Simulation summary

[r2SCAN meta-GGA] Au2GaSn [Pmmn]: number of 5s electrons per tin atom in filled states = 1.7, Sn 5s-band center vs. E_F (occupied states) = -7.11 eV, number of 5p electrons per tin atom in filled states = 2.6, Sn 5p-band center vs. E_F (occupied states) = -3.51 eV